[PET-MAD-S 1.6+D3(BJ) (machine-learned potential)] SnPt2S2Se4 in C2: conventional cell volume = 403.1 Å³, number of formula units Z = 2, volume per atom = 22.39 Å³
[PBEsol] FeTi in #221: conventional cell volume (Z = 1) = 24.81 Å³
[OFR2] Sc3Pd2Ni in P4/mmm: conventional cell volume = 101.2 Å³, number of atoms in the cell = 6
[r2SCAN] Mo2GeSi3 in Cm: conventional cell volume = 165.3 Å³, number of formula units Z = 2, volume per atom = 13.77 Å³